La2MgPdO6 (P21/c); DFT (r2SCAN); number of 5d electrons per lanthanum atom in filled states 1.1; VBM-referenced center of mass of the occupied La 5d partial DOS -2.69 eV; number of 4f electrons per lanthanum atom in filled states 0.2; VBM-referenced center of mass of the occupied La 4f partial DOS -1.79 eV; number of 4d electrons per palladium atom in filled states 7.8; VBM-referenced center of mass of the occupied Pd 4d partial DOS -3.67 eV